With r²SCAN, we obtain for orthorhombic GaMgCa (space group Pmmn, No. 59) a hull distance of 0.0 meV per atom, an atomisation energy per atom of 2.61 eV atom⁻¹, a D(E_F) of 0.41 per eV per atom, an unenhanced Sommerfeld coefficient γ of 2.88 mJ/(mol K²) and a crystal density of 3.02 g/cm^3.

With r²SCAN, we obtain for Np2AsSe (space group P4/mmm) an atomisation energy per atom of 5.15 eV atom⁻¹, a D(E_F) of 0.62 per eV per atom, an unenhanced Sommerfeld coefficient γ of 5.88 mJ/(mol K²), a crystal density of 9.99 g/cm^3 and a DFT+SOC formation energy of -1.493 eV atom⁻¹.

Calculations on orthorhombic MnAs3 (space group Pnma, No. 62) with r²SCAN yield a hull distance of 66 meV per atom, an atomisation energy per atom of 3.12 eV atom⁻¹, a D(E_F) of 0.39 per eV per atom, an unenhanced Sommerfeld coefficient γ of 3.72 mJ/(mol K²) and a crystal density of 5.64 g/cm^3.

With r2SCAN+rVV10, we obtain for rhombohedral Y2SbP (space group R-3m, No. 166) a hull distance of 38 meV per atom, an atomisation energy per atom of 5.36 eV atom⁻¹, a D(E_F) of 0.13 per eV per atom, an unenhanced Sommerfeld coefficient γ of 1.20 mJ/(mol K²), a crystal density of 5.29 g/cm^3 and a DFT+SOC formation energy of -1.609 eV atom⁻¹.

Calculations on tetragonal ZnNiTe (space group P4/nmm, No. 129) with PBEsol+DMFT yield a coefficient of the T-linear term in the electronic heat capacity of 1.419 mJ/(mol K²).

Calculations on the (001) surface of Hf4TiC2N3 (space group Immm) (7.9 Å film) with PBEsol+DMFT yield a coefficient of the T-linear term in the electronic heat capacity of 10.32 mJ/(mol K²).

With r²SCAN, we obtain for trigonal Nb2ZrBa3O9 (space group P-3m1, No. 164) a S_vib(50 K) of 26 J/(mol K), a S_vib(100 K) of 92 J/(mol K), a S_vib(200 K) of 231 J/(mol K), a S_vib(298 K) of 345 J/(mol K), a S_vib(600 K) of 579 J/(mol K) and a S_vib(1000 K) of 765 J/(mol K).

With r²SCAN, we obtain for orthorhombic Al2Cu3Lu (space group Cmmm, No. 65) a hull distance of 0.0 meV per atom, an atomisation energy per atom of 4.28 eV atom⁻¹, a D(E_F) of 0.35 per eV per atom, an unenhanced Sommerfeld coefficient γ of 4.98 mJ/(mol K²) and a crystal density of 7.64 g/cm^3.